{"formula": "Ga3Co4V", "sg": "Cmcm", "case": "under 2.5 GPa pressure", "xc": "PBEsol+DMFT", "electronic specific heat coefficient [mJ/(mol K²)]": 39.448}
{"formula": "AlSrI", "sg": "R3m", "xc": "r2SCAN+rVV10", "hull distance [meV atom⁻¹]": 73, "cohesive energy Ec [eV atom⁻¹]": 3.44, "DOS(EF) [per eV per atom]": 0.15, "bare linear specific-heat coefficient γb [mJ/(mol K²)]": 1.08, "density ρ [g/cm3]": 3.72, "DFT+SOC formation energy [eV atom⁻¹]": -1.052}
{"formula": "W2ScCuO8", "sg": "P-1", "xc": "r2SCAN", "phonon contribution to the entropy (T = 50 K) [J/(mol K)]": 34, "phonon contribution to the entropy (T = 100 K) [J/(mol K)]": 82, "phonon contribution to the entropy (T = 200 K) [J/(mol K)]": 178, "phonon contribution to the entropy (T = 298 K) [J/(mol K)]": 258, "phonon contribution to the entropy (T = 600 K) [J/(mol K)]": 434, "phonon contribution to the entropy (T = 1000 K) [J/(mol K)]": 580}
{"formula": "monoclinic vanadium(IV) telluride (VTe2)", "case": "biaxially strained by -1% in the (010) plane", "xc": "PBEsol+DMFT", "electronic specific heat coefficient [mJ/(mol K²)]": 8.805}
{"formula": "PuCuLa2S5", "sg": "Cmc21", "xc": "r2SCAN", "hull distance [meV atom⁻¹]": 16, "cohesive energy Ec [eV atom⁻¹]": 5.35, "DOS(EF) [per eV per atom]": 0.04, "bare linear specific-heat coefficient γb [mJ/(mol K²)]": 0.72, "density ρ [g/cm3]": 6.11, "DFT+SOC formation energy [eV atom⁻¹]": -2.038}
{"formula": "AgYCa2S4", "sg": "P2/m", "xc": "r2SCAN", "phonon contribution to the entropy (T = 50 K) [J/(mol K)]": 39.2, "phonon contribution to the entropy (T = 100 K) [J/(mol K)]": 98.4, "phonon contribution to the entropy (T = 200 K) [J/(mol K)]": 201.6, "phonon contribution to the entropy (T = 298 K) [J/(mol K)]": 273.6, "phonon contribution to the entropy (T = 600 K) [J/(mol K)]": 408.0, "phonon contribution to the entropy (T = 1000 K) [J/(mol K)]": 508.8}
{"formula": "ZnAu2SrSi", "sg": "I-4m2", "xc": "r2SCAN", "hull distance [meV atom⁻¹]": 41, "cohesive energy Ec [eV atom⁻¹]": 3.48, "DOS(EF) [per eV per atom]": 0.33, "bare linear specific-heat coefficient γb [mJ/(mol K²)]": 3.90, "density ρ [g/cm3]": 9.15, "DFT+SOC formation energy [eV atom⁻¹]": -0.544}
{"formula": "BaZrSi2O7", "sg": "P21/c", "xc": "r2SCAN", "heat capacity Cv at 50 K [J/(mol K)]": 32, "heat capacity Cv at 100 K [J/(mol K)]": 79, "heat capacity Cv at 200 K [J/(mol K)]": 147, "heat capacity Cv at 298 K [J/(mol K)]": 188, "heat capacity Cv at 600 K [J/(mol K)]": 243, "heat capacity Cv at 1000 K [J/(mol K)]": 262}
{"formula": "Pu2FeSrN4", "sg": "Cmcm", "xc": "r2SCAN", "hull distance [meV atom⁻¹]": 1, "cohesive energy Ec [eV atom⁻¹]": 5.15, "DOS(EF) [per eV per atom]": 0.36, "bare linear specific-heat coefficient γb [mJ/(mol K²)]": 6.80, "density ρ [g/cm3]": 9.58, "DFT+SOC formation energy [eV atom⁻¹]": -1.174}
{"formula": "AlIrNiTi", "sg": "F-43m", "case": "under 8 GPa pressure", "xc": "PBEsol+DMFT", "electronic specific heat coefficient [mJ/(mol K²)]": 7.264}
{"formula": "Al3BaLiN4", "sg": "P42/m", "xc": "a learned potential, harmonic, at constant volume, without any electrons' part, on a structure that the potential relaxed and DFT didn't", "harmonic phonon heat capacity at 298 K calculated with a machine-learned potential [J/(mol K)]": 154.8}
{"formula": "CdSrB2O5", "sg": "C2/c", "xc": "r2SCAN", "heat capacity Cv at 50 K [J/(mol K)]": 29.7, "heat capacity Cv at 100 K [J/(mol K)]": 72.0, "heat capacity Cv at 200 K [J/(mol K)]": 119.7, "heat capacity Cv at 298 K [J/(mol K)]": 147.6, "heat capacity Cv at 600 K [J/(mol K)]": 191.7, "heat capacity Cv at 1000 K [J/(mol K)]": 210.6}
{"formula": "B20 chromium monogermanide (CrGe)", "sg": "P213", "xc": "PBEsol+DMFT", "electronic specific heat coefficient [mJ/(mol K²)]": 13.300}
{"formula": "In3Co2", "sg": "P-3m1", "xc": "PBEsol+DMFT", "electronic specific heat coefficient [mJ/(mol K²)]": 24.135}
{"formula": "Ba4HfO6", "sg": "R-3c", "xc": "a learned potential, harmonic, on a structure that the potential relaxed and DFT didn't", "ω_upper/ω_lower of the lowest phonon gap (MLIP, 1 if none)": 1.08, "ZPE (MLIP) [meV atom⁻¹]": 43.9, "MLIP vibrational entropy S_vib at 298 K [J/(mol K)]": 319}
{"formula": "GaCuGe", "sg": "F-43m", "xc": "PET-OMAD-S (machine-learned potential)", "lowest optical phonon frequency at Γ (imaginary shown as negative) [cm⁻¹]": 147.8, "directionally averaged linear coefficient of thermal expansion (CTE) at room temperature [ppm/°C]": 17.98, "average Grüneisen parameter at room temperature": 1.865, "isobaric heat capacity at room temperature [J/(mol K)]": 73.92, "entropy S at T = 298.15 K [J/(mol K)]": 112.56}
{"formula": "VCu3O3", "sg": "P-3", "xc": "PET-MAD, harmonic, on a structure that the potential relaxed and DFT didn't", "ω_upper/ω_lower of the lowest phonon gap (MLIP, 1 if none)": 1.01, "ZPE (MLIP) [meV atom⁻¹]": 54.2, "MLIP vibrational entropy S_vib at 298 K [J/(mol K)]": 169.4}
{"formula": "Co2WVZr2Si4", "sg": "C222", "xc": "PBEsol+DMFT", "electronic specific heat coefficient [mJ/(mol K²)]": 70.59}
{"formula": "aluminium trichloride (AlCl3)", "sg": "Fddd", "xc": "r2SCAN, harmonic", "upper-to-lower edge frequency ratio of the lowest phonon band gap (r2SCAN, 1 if no gap)": 1, "r2SCAN ZPE [meV atom⁻¹]": 42.5, "vibrational entropy S_vib at 298 K (r2SCAN) [J/(mol K)]": 109.2, "measured": "AlCl3 (monoclinic, C2/m): standard entropy 111 J/(mol K) (298.15 K)"}
{"formula": "AlRh2LaCa", "sg": "Imm2", "xc": "r2SCAN", "hull distance [meV atom⁻¹]": 12, "cohesive energy Ec [eV atom⁻¹]": 4.88, "DOS(EF) [per eV per atom]": 0.49, "bare linear specific-heat coefficient γb [mJ/(mol K²)]": 5.80, "density ρ [g/cm3]": 6.38}
{"formula": "Ti3CoZn2", "sg": "P4/mmm", "case": "(110) surface, 8.5 Å film", "xc": "PBEsol+DMFT", "electronic specific heat coefficient [mJ/(mol K²)]": 34.638}
{"formula": "Rh8Y3Ca", "sg": "R3m", "xc": "r2SCAN", "hull distance [meV atom⁻¹]": 0.0, "cohesive energy Ec [eV atom⁻¹]": 5.54, "DOS(EF) [per eV per atom]": 0.53, "bare linear specific-heat coefficient γb [mJ/(mol K²)]": 14.9, "density ρ [g/cm3]": 8.90}
{"formula": "ZnPtSc", "sg": "Cmcm", "xc": "r2SCAN", "phonon contribution to the entropy (T = 50 K) [J/(mol K)]": 12.3, "phonon contribution to the entropy (T = 100 K) [J/(mol K)]": 39.0, "phonon contribution to the entropy (T = 200 K) [J/(mol K)]": 80.7, "phonon contribution to the entropy (T = 298 K) [J/(mol K)]": 108.3, "phonon contribution to the entropy (T = 600 K) [J/(mol K)]": 159.3, "phonon contribution to the entropy (T = 1000 K) [J/(mol K)]": 197.4}
{"formula": "Nb4C2BiAs", "sg": "P-6m2", "xc": "r2SCAN", "hull distance [meV atom⁻¹]": 84, "cohesive energy Ec [eV atom⁻¹]": 6.29, "DOS(EF) [per eV per atom]": 0.42, "bare linear specific-heat coefficient γb [mJ/(mol K²)]": 7.92, "density ρ [g/cm3]": 9.07, "DFT+SOC formation energy [eV atom⁻¹]": -0.517}
{"formula": "Na3VO3S", "sg": "R3c", "xc": "r2SCAN", "heat capacity Cv at 50 K [J/(mol K)]": 36.8, "heat capacity Cv at 100 K [J/(mol K)]": 91.2, "heat capacity Cv at 200 K [J/(mol K)]": 142.4, "heat capacity Cv at 298 K [J/(mol K)]": 164.0, "heat capacity Cv at 600 K [J/(mol K)]": 187.2, "heat capacity Cv at 1000 K [J/(mol K)]": 195.2}
{"formula": "Ni7Pt", "sg": "P-6m2", "case": "under uniaxial strain of +1.5% in the [11-20] direction", "xc": "PBEsol+DMFT", "electronic specific heat coefficient [mJ/(mol K²)]": 138.08}
{"formula": "glassy Ge22Se78", "xc": "r2SCAN+rVV10", "remark": "a learned potential made the glass", "vibrational entropy at room temperature [k_B per atom]": 4.94, "zero-point energy [meV atom⁻¹]": 27.7}
{"formula": "Al3PtFe2", "sg": "P4/mmm", "case": "under uniaxial strain of -1% in the [100] direction", "xc": "PBEsol+DMFT", "electronic specific heat coefficient [mJ/(mol K²)]": 19.404}
{"formula": "C40 tungsten silicide (WSi2)", "xc": "PET-OMAD-S (machine-learned potential)", "lowest optical phonon frequency at Γ (imaginary shown as negative) [cm⁻¹]": 140.2, "directionally averaged linear coefficient of thermal expansion (CTE) at room temperature [ppm/°C]": 7.537, "basal-plane linear expansion coefficient α⊥ at room temperature [ppm/°C]": 8.204, "c-axis coefficient of thermal expansion (CTE) at room temperature [ppm/°C]": 6.202, "average Grüneisen parameter at room temperature": 1.815, "isobaric heat capacity at room temperature [J/(mol K)]": 65.37, "measured": "WSi2 (I4/mmm): linear thermal expansion coefficient 8.2 10⁻⁶/K (polycrystal, 298 to 1273 K), linear thermal expansion coefficient 11.3 10⁻⁶/K (along c), heat capacity 64.27 J/(mol K) (298.15 K); WSi2 (tetragonal, I4/mmm): linear thermal expansion coefficient 7.5 10⁻⁶/K (single crystal, in the basal plane, 293 to 1073 K)"}
{"formula": "Co2La3Si2N3", "sg": "I4/mmm", "xc": "r2SCAN", "hull distance [meV atom⁻¹]": 0.0, "cohesive energy Ec [eV atom⁻¹]": 5.70, "DOS(EF) [per eV per atom]": 0.35, "bare linear specific-heat coefficient γb [mJ/(mol K²)]": 8.2, "density ρ [g/cm3]": 6.65}
{"formula": "BaSbF7", "sg": "P-1", "xc": "r2SCAN", "heat capacity Cv at 50 K [J/(mol K)]": 54.0, "heat capacity Cv at 100 K [J/(mol K)]": 106.2, "heat capacity Cv at 200 K [J/(mol K)]": 161.1, "heat capacity Cv at 298 K [J/(mol K)]": 187.2, "heat capacity Cv at 600 K [J/(mol K)]": 213.3, "heat capacity Cv at 1000 K [J/(mol K)]": 220.5}
{"formula": "a-Fe83P12Co5", "xc": "r2SCAN", "remark": "a learned potential made the glass", "vibrational entropy at room temperature [k_B per atom]": 3.46, "zero-point energy [meV atom⁻¹]": 38.9}